Compound	Symmetry	Case	Method	Remark	Result
Ti4BN2	Cmcm	dilute Ni solute	r2SCAN	it replaces B	dissolution energy at saturation 0.44 eV; ΔV on adding the solute 6.0 Å³ per solute atom
CaSSb2Sr3	Immm	-	r2SCAN+rVV10	-	C44 17.8 GPa; C55 16.9 GPa; C66 17.1 GPa
Sr2SnSe4	P21/c	-	r2SCAN+rVV10	-	computed band gap Eg 1.50 eV
Al3BC	P6_3cm	-	r2SCAN	-	modulus of elasticity in shear 140 GPa; modulus of elasticity in tension 321 GPa
Al2BiCa5	I4/mcm	-	r2SCAN	-	normalized volume derivative of the magnetic moment, (V/M)(dM/dV) -0.30; B 30.5 GPa
Pb2Se5	P21212	(701) surface	r2SCAN+rVV10	-	surface energy 0.37 J/m2
AlAuSm	Pnma	-	r2SCAN	metallic, and in good metals electrons carry most of the heat	κe (Wiedemann–Franz, 300 K) 13 W m⁻¹ K⁻¹; B/G ratio 2.12; speed of longitudinal sound waves 4.01 km s⁻¹; transverse sound velocity 2.16 km s⁻¹; average speed of sound 2.41 km s⁻¹; Debye temp. 258 K; κ_min 0.60 W m⁻¹ K⁻¹
BiGaO3	Pmc21	-	r2SCAN	signs depend on the cell's orientation	51 component of the linear electro-optic tensor r 12.5 pm/V; 33 component of the linear electro-optic tensor r 8.72 pm/V; 42 component of the linear electro-optic tensor r 2.47 pm/V; 23 component of the linear electro-optic tensor r 1.80 pm/V; 13 component of the linear electro-optic tensor r 1.76 pm/V
Ba4ISbTe2	P2/m	-	r2SCAN+rVV10 shifted to the HSE06 gap	-	refractive index (589 nm, 49° from c) 2.63; refractive index for 589 nm light polarised parallel to the b-axis 2.74; refractive index at 589 nm in a direction 30° from the a axis 2.81
Ca2Ge2NNi2	C2/m	-	r2SCAN	-	C11 118 GPa; C12 42.3 GPa; C13 59.9 GPa; C22 133 GPa; C23 82.7 GPa; C33 129 GPa
C7H5P	Pc	at 1 GPa	HISS	-	computed smallest direct gap 4.159 eV
C8H8CoN4O2S2	P2_1/c	-	r2SCAN+rVV10	-	energy above the convex hull 371 meV atom⁻¹; cohesive energy (E_coh) 4.71 eV/atom; ρ 1.92 g/cc
ordered In0.75Al0.25P	P-43m	interstitial H atom	DD-RSH-CAM	-	transition level ε(+/−) measured from the VBM 1.43 eV; transition level ε(+/−) measured down from the CBM 0.65 eV
C23H29O4P	P1	-	HSE06	-	computed band gap Eg 5.25 eV
BaCsO3Pd	C2/m	-	r2SCAN	-	energy above the convex hull 81 meV atom⁻¹; cohesive energy (E_coh) 4.14 eV/atom; ρ 6.03 g/cc
HfSe3	P2_1/m	holes in the valence band	HSE06 with spin–orbit coupling	-	maximum power factor per unit relaxation time (PF/τ) at 300 K 6.1 ×10¹⁰ W/(m K² s); maximum power factor per unit relaxation time (PF/τ) at 600 K 15 ×10¹⁰ W/(m K² s); maximum power factor per unit relaxation time (PF/τ) at 900 K 27 ×10¹⁰ W/(m K² s)
CaIr2Zn9	I4_1/amd	-	r2SCAN	-	average volume per atom 15.7 Å3/atom
ZrAsO4	Cm	electrons	r2SCAN with spin–orbit coupling	-	S (300 K, doping 1e+18 cm⁻³) -609 μV/K; S (300 K, doping 1e+19 cm⁻³) -412 μV/K; S (300 K, doping 1e+20 cm⁻³) -224 μV/K; S (300 K, doping 1e+21 cm⁻³) -79 μV/K
N6Nb5	P6_3/mcm	-	r2SCAN	-	free-carrier plasma frequency 2.8 eV; root-mean-square Fermi velocity 0.28 ×10⁶ m/s; logarithmic average phonon frequency ω_log 26 meV; coupling-weighted RMS phonon energy 37 meV; Eliashberg function moment 2∫ω α²F(ω) dω 1600 meV²; energy below which phonons contribute 50% of the EPC constant λ 22 meV
BLaPd3Pt	P6/mmm	-	r2SCAN	-	average partial charge on lanthanum by Bader partitioning 1.65 e; average partial charge on palladium by Bader partitioning -0.34 e; average partial charge on platinum by Bader partitioning -0.71 e; average partial charge on boron by Bader partitioning 0.07 e
rutile SnO2	P42/mnm	Mg on Sn's site	HSE06	the host may rearrange around Mg_Sn(+1); shallow levels aren't counted	upper limit of the stable charge-state range 1 e
AlCrN4O2P2	P2_1/m	-	r2SCAN	-	ρ 4.19 g/cc; decomposition energy (negative if stable) 0 meV atom⁻¹; cohesive energy (E_coh) 5.25 eV/atom
Au3Mg5Sr	Cmcm	-	r2SCAN	-	colour parameter L* 88; a* (CIELAB colour) 0.00; b* (CIELAB color) 4; chroma in the CIE L*a*b* colour space 4
B2O4Sr	P2_1/c	-	r2SCAN	-	Vzz(Sr) -4.96 ×10²¹ V/m²; (Vxx − Vyy)/Vzz at the Sr site 0.73; size of the Sr NMR quadrupolar coupling CQ 36.6 MHz; highest ν_NQR(Sr) 5.83 MHz
TiW	Pm-3m	-	r2SCAN	-	computed band gap Eg 0.00 eV
BeGeRb2Se4	Fddd	-	HSE06	-	computed band gap Eg 2.72 eV
TaI2Cl2	Immm	Cl vacancy	r2SCAN+rVV10 with HSE06 band edges	-	number of unpaired electrons per defect of charge +1 0.00; number of unpaired electrons per defect of charge 0 1
orthorhombic O3PbZr	-	O 1s level	HSE06	-	VBM-referenced binding energy (BE) 526.75 eV
layered perovskite K2La2O10Ti3	-	holes in the valence band	HSE06 with spin–orbit coupling	-	S (600 K, doping 1e+18 cm⁻³) 804 μV/K; S (600 K, doping 1e+19 cm⁻³) 606 μV/K; S (600 K, doping 1e+20 cm⁻³) 407 μV/K; S (600 K, doping 1e+21 cm⁻³) 210 μV/K
HoRh2Ge2	I4/mmm	-	r2SCAN	-	ρ 9.95 g/cc; decomposition energy (negative if stable) -19 meV atom⁻¹; DOS at EF 0.47 per eV per atom
MoP2Ru3	Pmc2_1	99Ru Mössbauer spectrum	r2SCAN	-	site-averaged isomer shift δIS (rel. to Ru metal) -0.42 mm/s
Sr2GaSiP	P21/m	-	r2SCAN+rVV10	-	C11 66.1 GPa; C12 20.0 GPa; C13 27.5 GPa; C22 113 GPa; C23 20.6 GPa; C33 66.3 GPa